In2Te2Se (space group Cc) was studied in r²SCAN+rVV10, where its calculated least direct gap equals 1.30 eV.
Within r²SCAN+U+rVV10, Al2TiBr8 (space group Pnnm) is found to have a calculated least direct gap of 2.41 eV.
A F-on-Se substitution (F_Se) in Zn4SeS3 (space group P-43m) was studied in HSE06, where its transition level above valence band (+1/-1) equals 2.45 eV and its transition level below conduction band (+1/-1) equals 0.61 eV.
Within r²SCAN+rVV10 shifted to the HSE06 gap, Rb3K2AuSb2 (space group R-3m) is found to have a refractive index at long wavelengths of 2.57, an electronic permittivity of 6.59, a refractive index at 589 nm of 3.44, a birefringence at long wavelengths of 0.611, a birefringence at 589 nm of 1.498 and an onset of direct absorption at 1 per μm of 2.06 eV.